Calculated properties

hP16-WB3 in P6_3/mmc, (0001)-oriented surface, outermost layer W, subsurface 3 B by r2SCAN -> work function φ 4.6 eV
tetragonal Se4 Si1 Sn1 in P-42c by HSE06 -> ε_∞ 6.55, optical index n 2.56, refractive index anisotropy (Δn) 0.029, reflectivity below the band gap 0.192, electronic polarizability α_e 25.8 Å³ per formula unit
triclinic Co1 F6 Li2 Na1 in P1 by r2SCAN+U -> shortest Co–F distance 1.86 Å, shortest Li–F distance 1.88 Å, shortest Na–F distance 2.18 Å
monoclinic Ca1 O6 V2 in C2/m, p-type transport by r2SCAN with spin–orbit coupling (remark: The holes are so heavy that they may hop rather than move in bands, which the calculation assumes) -> S (900 K, doping 1e+18 cm⁻³) 890 μV/K, S (900 K, doping 1e+19 cm⁻³) 692 μV/K, S (900 K, doping 1e+20 cm⁻³) 493 μV/K, S (900 K, doping 1e+21 cm⁻³) 295 μV/K
monoclinic Ba1 Cu1 S3 in P2_1, at 300 kelvin by r2SCAN+rVV10 -> phonon frequency at 50% of cumulative κ_lat (grain size 100 nm) 42 cm⁻¹, phonon frequency at 90% of cumulative κ_lat (grain size 100 nm) 88 cm⁻¹
orthorhombic Ag2 Al1 Ge1 Te4 in Pmn2_1 by r2SCAN+rVV10 -> elastic shear modulus 12.1 GPa, Young's modulus E 33.3 GPa, lateral contraction ratio ν 0.37, crystallographic density D_x 5.52 g cm⁻³, bulk modulus of elasticity 43.6 GPa, universal anisotropy index (5G_V/G_R + K_V/K_R − 6) 0.23
rutile GeO2 in P4_2/mnm, sulfur substituting for oxygen by r2SCAN with HSE06 band edges -> no. of unpaired e⁻ (charge +2) 0.00, no. of unpaired e⁻ (charge +1) 1, no. of unpaired e⁻ (charge 0) 0.00
tetragonal Ag3 Bi1 Pd4 in I4/mmm by r2SCAN -> occupation n_6p per Bi atom 3.2, occupied Bi 6p band center relative to the Fermi level -4.24 eV
cubic Co3 Si1 in Pm-3m by AM05 -> lowest zone-centre optic mode frequency (negative when imaginary) 202.0 cm⁻¹
orthorhombic ordered Mg0.5Zn0.5S in Pna2_1 by r2SCAN (remark: signs depend on the cell's orientation) -> piezo coefficient d15 -7.8 pC/N, piezo coefficient d24 -6.8 pC/N, piezo coefficient d31 -2.8 pC/N, piezo coefficient d32 -3.2 pC/N, piezo coefficient d33 5.9 pC/N
chalcopyrite CdGeP2 in I-42d by r2SCAN -> highest polar longitudinal optical phonon frequency 393 cm⁻¹
triclinic C11H12N2O3S in P-1 by r2SCAN+rVV10 -> energy above the hull (EAH) 222 meV/atom, crystal binding energy relative to isolated atoms 4.85 eV per atom, crystallographic density D_x 1.58 g cm⁻³
Ba3Sr2Si2N6 in C2/c, electrons by r2SCAN with spin–orbit coupling -> peak relaxation-time-normalized power factor at 300 K 2.9 ×10¹⁰ W/(m K² s), peak relaxation-time-normalized power factor at 600 K 6.7 ×10¹⁰ W/(m K² s)
tetragonal Cr1 Zn12 in I4/mmm by r2SCAN -> average Bader volume of Cr 15.3 Å3, average Bader volume of Zn 14.5 Å3
rhombohedral Cd3 Cl8 Co1 in R-3m by HSE06 -> size of the largest magnetic moment inside any cobalt atomic sphere 2.71 Bohr magnetons
monoclinic ordered In0.25Al0.75N in Pm, (001) biaxial strain, ε = +2% by PBEsol (remark: without LO-TO splitting) -> ω_max(Γ) 744 cm⁻¹
Pb4Bi2Te2Se5 in R-3m by r2SCAN+rVV10 -> energy above the hull (EAH) 0.0 meV/atom, crystal binding energy relative to isolated atoms 3.32 eV per atom, crystallographic density D_x 7.93 g cm⁻³, formation energy with SOC -0.447 eV per atom
K4TlF5 in Immm by r2SCAN with spin–orbit coupling -> valence-band spin splitting 0.00 meV, valence-band spin-splitting strength α_v 0.00 eV Å, conduction-band spin splitting Δ_c 0.00 meV, linear spin-splitting coefficient of the conduction band 0.00 eV Å
cubic RbCdF3 in Pm-3m, p-type transport by r2SCAN with spin–orbit coupling -> S (300 K, doping 1e+18 cm⁻³) 698 μV/K, S (300 K, doping 1e+19 cm⁻³) 500 μV/K, S (300 K, doping 1e+20 cm⁻³) 301 μV/K, S (300 K, doping 1e+21 cm⁻³) 108 μV/K
CsCdFe2Cl8 in P-1 by r2SCAN+U+rVV10 -> energy above the hull (EAH) 58 meV/atom, crystallographic density D_x 3.31 g cm⁻³
Mg1 Ni2 Zr1, thin (110)-oriented layer, ~9 Å thick by PBEsol -> N(E) within ~0.2 eV of E_F 0.717 states/eV per atom
BaSi in Cmcm by r2SCAN with spin–orbit coupling (remark: The undoped crystal's own electrons and holes change the coefficient by 10 μV/K or more up to 10²⁰ per cm³ at 300 K, up to 10²⁰ at 600 K and up to 10²¹ at 900 K, and the second set's often at heavier doping and lower temperature too. Those values, of which some even have their sign reversed, hang on the overlap, and on giving electrons and holes the same relaxation time. r2SCAN can close a real gap. HSE06 gives these bands no gap) -> undoped electrical conductivity over relaxation time along the c axis at 300 K 120 ×10¹⁸ per Ω m s, undoped electrical conductivity over relaxation time along the c axis at 600 K 130 ×10¹⁸ per Ω m s, undoped electrical conductivity over relaxation time along the c axis at 900 K 140 ×10¹⁸ per Ω m s
rhombohedral ordered MgTe0.25Se0.75 in R3m, fluorine substituting for tellurium, defect formation energy minimized over growth conditions by r2SCAN+rVV10 with HSE06 band edges -> energy of formation for net charge +1 with the electron chemical potential at the VBM -0.45 eV
monoclinic Ge1 O6 W2 in P2_1/c by r2SCAN+U -> enthalpy of formation -2.0 eV per atom